crystal  space group  functional  mean Pd Bader volume [Å^3]  mean Si Bader volume [Å^3]
Pd3Si  I-4  r2SCAN  15.7  10.0